[strained cells' stresses (r2SCAN)] Nb3Cu7Cs2Te12 [No. 44], temperature: 300, bands: hse06, carriers: electrons, doping: 19: longitudinal modulus, as AMSET was given it = 32 GPa
[strained cells' stresses (r2SCAN)] PbBe2GeAs4 [No. 82]: longitudinal modulus, as AMSET was given it = 130 GPa
[strained cells' stresses (r2SCAN)] MgBeSi2Sb4 [I-4]: longitudinal modulus, as AMSET was given it = 95 GPa
[strained cells' stresses (r2SCAN+rVV10)] BiSbTe3 [P21/m], temperature: 600, bands: hse06, carriers: electrons, doping: 19: longitudinal modulus, as AMSET was given it = 54 GPa
[strained cells' stresses (r2SCAN+rVV10)] GaCuTeS [No. 9]: longitudinal modulus, as AMSET was given it = 115 GPa
[strained cells' stresses (r2SCAN)] Si41C39 [No. 81], temperature: 900, bands: hse06, carriers: holes, doping: 19: longitudinal modulus, as AMSET was given it = 481 GPa
[strained cells' stresses (r2SCAN)] CuAgP4 [P-1], temperature: 600, bands: hse06, carriers: holes, doping: 19: longitudinal modulus, as AMSET was given it = 136 GPa
[strained cells' stresses (r2SCAN)] ZnGaSbTe [Pmc21], temperature: 600, bands: hse06, carriers: electrons, doping: 19: longitudinal modulus, as AMSET was given it = 85 GPa
[strained cells' stresses (r2SCAN+rVV10)] Bi2OS2 [No. 129], temperature: 900, bands: hse06, carriers: holes, doping: 19: longitudinal modulus, as AMSET was given it = 113 GPa
[strained cells' stresses (r2SCAN+rVV10)] Sn2Rb2O3 [No. 166]: longitudinal modulus, as AMSET was given it = 65 GPa
[strained cells' stresses (r2SCAN+rVV10)] Pb2Sb2Te4S [No. 164], temperature: 600, bands: hse06, carriers: electrons, doping: 19: longitudinal modulus, as AMSET was given it = 66 GPa
[strained cells' stresses (r2SCAN)] ZnAg2SiTe4 [No. 82], temperature: 600, bands: hse06, carriers: electrons, doping: 19: longitudinal modulus, as AMSET was given it = 70 GPa
[strained cells' stresses (r2SCAN)] Sr3P4 [Fdd2]: longitudinal modulus, as AMSET was given it = 84 GPa